{"formula": "LaCoGe", "sg": "#109", "xc": "DFT-r2SCAN", "altermagnetic (AM) stabilisation energy ΔE = min(E_non-AM) − min(EAM) [meV per magnetic atom]": 0.0}